At the r²SCAN level, Hf2ZrMn (P4/mmm, #123) shows a field gradient Vzz (Hf) of 1.10 ×10²¹ V/m², a field gradient's asymmetry (Hf) of 0.00, a quadrupole coupling size (Hf) of 89.9 MHz, a highest NQR line (Hf) of 19.3 MHz, a field gradient Vzz (Zr) of -2.84 ×10²¹ V/m² and a field gradient's asymmetry (Zr) of 0.00.
At the r²SCAN level, LaAu4Sb (F-43m, #216) shows a field gradient Vzz (La) of 0.00 ×10²¹ V/m² and a field gradient Vzz (Sb) of 0.00 ×10²¹ V/m².
According to r²SCAN, YScMg2Pd4 (R-3m) has a field gradient Vzz (Y) of -1.20 ×10²¹ V/m², a field gradient's asymmetry (Y) of 0.00, a field gradient Vzz (Sc) of -0.63 ×10²¹ V/m², a field gradient's asymmetry (Sc) of 0.00, a quadrupole coupling size (Sc) of 3.37 MHz and a highest NQR line (Sc) of 0.722 MHz.
According to r²SCAN, PtCu4Au2 (I4/mmm, #139) has a field gradient Vzz (Cu) of 2.73 ×10²¹ V/m², a field gradient's asymmetry (Cu) of 0.99, a quadrupole coupling size (Cu) of 14.5 MHz and a highest NQR line (Cu) of 8.38 MHz.
According to r²SCAN, LiMo6S8 (R-3, #148) has a field gradient Vzz (Li) of -0.24 ×10²¹ V/m², a field gradient's asymmetry (Li) of 0.00, a quadrupole coupling size (Li) of 0.237 MHz, a highest NQR line (Li) of 0.118 MHz, a field gradient Vzz (Mo) of 2.69 ×10²¹ V/m² and a field gradient's asymmetry (Mo) of 0.73.
According to r²SCAN, Pd6ZnIn (P4/mmm, #123) has a field gradient Vzz (Zn) of -0.35 ×10²¹ V/m², a field gradient's asymmetry (Zn) of 0.00, a quadrupole coupling size (Zn) of 1.02 MHz, a highest NQR line (Zn) of 0.306 MHz, a field gradient Vzz (In) of 1.12 ×10²¹ V/m² and a field gradient's asymmetry (In) of 0.00.
At the r²SCAN level, BaAl(BO3)F2 (P-62c, #190) shows a field gradient Vzz (Ba) of -2.54 ×10²¹ V/m², a field gradient's asymmetry (Ba) of 0.00, a quadrupole coupling size (Ba) of 14.5 MHz, a highest NQR line (Ba) of 7.25 MHz, a field gradient Vzz (Al) of 1.55 ×10²¹ V/m² and a field gradient's asymmetry (Al) of 0.00.
At the r2SCAN+U level, Ba2CrO4 (Pnma, #62) shows a field gradient Vzz (Cr) of 1.28 ×10²¹ V/m², a field gradient's asymmetry (Cr) of 0.08, a quadrupole coupling size (Cr) of 4.63 MHz and a highest NQR line (Cr) of 2.31 MHz.